Calculated properties

* Pb4TeSe3 [Pm-3m, No. 221]: PET-OMAD-S (machine-learned potential) modulus of rigidity (Hill average) 21.16 GPa, Young's modulus (Voigt–Reuss–Hill average) 55.09 GPa, energy of mixing ΔE_mix (reference states: PbSe and PbTe, both in space group Fm-3m) 24.55 meV atom⁻¹, VRH Poisson's ratio 0.301, longitudinal wave speed cL in a polycrystal 2.995 km/s, transverse sound velocity vt of the polycrystalline aggregate 1.597 km/s